{"compound": "monolayer SnS on Sb(01-12)", "method": "r2SCAN+rVV10 with HSE06 band edges", "remark": "this method failed a lab check: a barrier's change between two contacts, against spectra", "barrier height ΦBn [eV]": 1.03, "barrier height ΦBp [eV]": 1.11}
{"compound": "Bi(0001) on NaCl(001) (rock salt structure)", "method": "r2SCAN+rVV10 with HSE06 band edges", "barrier height ΦBn [eV]": 3.05}
{"compound": "interface between Ni2B and GaN (000-1)", "method": "r2SCAN with HSE06 band edges", "remark": "this method failed its lab check", "barrier height ΦBn [eV]": 0.53, "barrier height ΦBp [eV]": 2.62}
{"compound": "orthorhombic YSi (001)/hexagonal SrTa4O11 (11-20) interface", "method": "r2SCAN+rVV10 with HSE06 band edges", "remark": "this method failed a lab check: a barrier's change between two metals on one substrate", "barrier height ΦBn [eV]": 0.725, "barrier height ΦBp [eV]": 4.19}
{"compound": "bcc Ta (110)/monoclinic HfS3 (001) interface", "method": "r2SCAN+rVV10 with HSE06 band edges", "remark": "this method failed a lab check: a barrier's change between two metals on one substrate", "barrier height ΦBn [eV]": -0.01, "barrier height ΦBp [eV]": 1.94}
{"compound": "Os (0001) deposited on CdF2 (110)", "method": "r2SCAN+rVV10 with HSE06 band edges", "barrier height ΦBn [eV]": 0.82}
{"compound": "cubic ZrN (100)/zircon-type HfSiO4 (110) interface", "method": "r2SCAN+rVV10 with HSE06 band edges", "remark": "this method failed a lab check: a barrier's change between two metals on one substrate", "barrier height ΦBn [eV]": 1.86, "barrier height ΦBp [eV]": 5.43}
{"compound": "cubic LaS (100)/cubic ZnGa2O4 (100) interface", "method": "r2SCAN+rVV10 with HSE06 band edges", "remark": "this method failed a lab check: a barrier's change between two metals on one substrate", "barrier height ΦBn [eV]": 0.30, "barrier height ΦBp [eV]": 4.11}
{"compound": "interface between PdCoO2 and InAlP2 (001)", "method": "r2SCAN with HSE06 band edges", "remark": "this method failed a lab check: a barrier's change between two contacts on one III–V crystal; this method failed a lab check: a barrier's change between two nitrides or other such compounds on Si or Ge", "barrier height ΦBn [eV]": 1.20, "barrier height ΦBp [eV]": 1.03}
{"compound": "interface between PtGe and Si (111)", "method": "r2SCAN with HSE06 band edges", "barrier height ΦBn [eV]": 0.66, "barrier height ΦBp [eV]": 0.46}
{"compound": "trigonal HfTe2 (0001)/tetragonal TeO2 (110) interface", "method": "r2SCAN+rVV10 with HSE06 band edges", "remark": "this method failed a lab check: a barrier's change between two metals on one substrate", "barrier height ΦBn [eV]": 2.79, "barrier height ΦBp [eV]": 1.33}
{"compound": "trigonal Ta2C (0001)/InSe (0001) (P-6m2) interface", "method": "r2SCAN+rVV10 with HSE06 band edges", "remark": "this method failed a lab check: a barrier's change between two metals on one substrate", "barrier height ΦBn [eV]": 0.540, "barrier height ΦBp [eV]": 0.561}
{"compound": "interface between Sc3CoC4 and ZnO (10-10)", "method": "r2SCAN with HSE06 band edges", "remark": "this method failed its lab check", "barrier height ΦBn [eV]": -0.12, "barrier height ΦBp [eV]": 2.62}
{"compound": "P-62m Yb3Si5(10-10) on I4/mmm La2O2Te(101)", "method": "r2SCAN+rVV10 with HSE06 band edges", "remark": "this method failed a lab check: a barrier's change between two metals on one substrate", "barrier height ΦBn [eV]": 1.62, "barrier height ΦBp [eV]": 0.996}
{"compound": "ML GaSe/Tl (10-10) interface", "method": "r2SCAN+rVV10 with HSE06 band edges", "remark": "this method failed a lab check: a barrier's change between two contacts, against spectra", "barrier height ΦBn [eV]": 0.519, "barrier height ΦBp [eV]": 2.469}
{"compound": "Pmmn CuTe(001) on F-43m BeSe(110)", "method": "r2SCAN+rVV10 with HSE06 band edges", "remark": "this method failed a lab check: a barrier's change between two metals on one substrate", "barrier height ΦBn [eV]": 1.60, "barrier height ΦBp [eV]": 1.73}
{"compound": "ML SnSe/Mo (100) interface", "method": "r2SCAN+rVV10 with HSE06 band edges", "remark": "the sheet didn't stay whole; this method failed a lab check: a barrier's change between two contacts, against spectra", "barrier height ΦBn [eV]": 0.554, "barrier height ΦBp [eV]": 0.991}
{"compound": "Ti2N on O-terminated diamond(001)", "method": "r2SCAN with HSE06 band edges", "remark": "this method failed its lab check", "barrier height ΦBn [eV]": 3.11, "barrier height ΦBp [eV]": 2.19}
{"compound": "Pnma ZrGe(010) on Cmcm TlI(010)", "method": "r2SCAN+rVV10 with HSE06 band edges", "remark": "this method failed a lab check: a barrier's change between two metals on one substrate", "barrier height ΦBn [eV]": 0.309, "barrier height ΦBp [eV]": 1.94}
{"compound": "interface between ReO3 and Si (110)", "method": "r2SCAN with HSE06 band edges", "remark": "this method failed its lab check", "barrier height ΦBn [eV]": 0.53, "barrier height ΦBp [eV]": 0.59}
{"compound": "ML WSe2/VSe2 interface", "method": "r2SCAN+rVV10 with HSE06 band edges", "remark": "this method failed a lab check: a barrier's change between two contacts, against spectra", "barrier height ΦBn [eV]": 1.49, "barrier height ΦBp [eV]": 0.257}
{"compound": "Au (111) deposited on quartz-type GeO2 (0001)", "method": "r2SCAN+rVV10 with HSE06 band edges", "barrier height ΦBn [eV]": 0.716}
{"compound": "1T'-MoTe2 (001)/tetragonal AlGaAs2 (100) [zincblende (110)] interface", "method": "r2SCAN+rVV10 with HSE06 band edges", "remark": "this method failed a lab check: a barrier's change between two metals on one substrate", "barrier height ΦBn [eV]": 1.12, "barrier height ΦBp [eV]": 0.632}
{"compound": "hexagonal Nd (0001)/tetragonal InGaP2 (100) [zincblende (110)] interface", "method": "r2SCAN+rVV10 with HSE06 band edges", "remark": "this method failed a lab check: a barrier's change between two metals on one substrate; 4f levels left out", "barrier height ΦBn [eV]": 0.72, "barrier height ΦBp [eV]": 1.06}
{"compound": "interface between Ni2Si and InGaP2 (110)", "method": "r2SCAN with HSE06 band edges", "remark": "this method failed a lab check: a barrier's change between two contacts on one III–V crystal; this method failed a lab check: a barrier's change between two nitrides or other such compounds on Si or Ge", "barrier height ΦBn [eV]": 0.95, "barrier height ΦBp [eV]": 0.79}
{"compound": "fcc Pt (100)/monoclinic CaGa4O7 (110) interface, lattice match 2", "method": "r2SCAN+rVV10 with HSE06 band edges", "remark": "this method failed a lab check: a barrier's change between two metals on one substrate", "barrier height ΦBn [eV]": 1.73, "barrier height ΦBp [eV]": 2.76}
{"compound": "amorphous Al0.8Sn0.2O1.6 on GaN", "method": "r2SCAN with hybrid band edges", "remark": "a learned potential made the glass; this method failed a lab check: barrier for electrons", "electron tunneling barrier [eV]": 0.823}
{"compound": "P6/mmm TaB2(0001) on Pnma YFeO3(110)", "method": "r2SCAN+rVV10 with HSE06 band edges", "remark": "this method failed a lab check: a barrier's change between two metals on one substrate", "barrier height ΦBn [eV]": 0.923, "barrier height ΦBp [eV]": 2.71}
{"compound": "interface between AuGa2 and Ge (001)", "method": "r2SCAN with HSE06 band edges", "remark": "this method failed its lab check", "barrier height ΦBn [eV]": 0.67, "barrier height ΦBp [eV]": -0.02}
{"compound": "cubic ZrRu (100)/hexagonal AlN (11-20) interface, lattice match 2", "method": "r2SCAN+rVV10 with HSE06 band edges", "remark": "this method failed a lab check: a barrier's change between two metals on one substrate", "barrier height ΦBn [eV]": 3.13, "barrier height ΦBp [eV]": 2.51}
{"compound": "hexagonal TaB2 (0001)/cubic K2Se (111) interface", "method": "r2SCAN+rVV10 with HSE06 band edges", "remark": "this method failed a lab check: a barrier's change between two metals on one substrate", "barrier height ΦBn [eV]": 2.52, "barrier height ΦBp [eV]": 0.44}
{"compound": "interface between TiRh3 and SiGe (110)", "method": "r2SCAN with HSE06 band edges", "remark": "this method failed its lab check", "barrier height ΦBn [eV]": 0.71, "barrier height ΦBp [eV]": 0.32}